Computed values

KLu5Se8 in C2/m by r²SCAN+rVV10 → valence-band separation E_v1 − E_v2 0.01 eV
Ca2AuP in No. 225 by r2SCAN → valence-band separation E_v1 − E_v2 1.36 eV
Y12Ge5S28 in P1 by r2SCAN → valence-band separation E_v1 − E_v2 0.01 eV
LiClO4·H2O in No. 15 by r2SCAN → valence-band separation E_v1 − E_v2 0.00 eV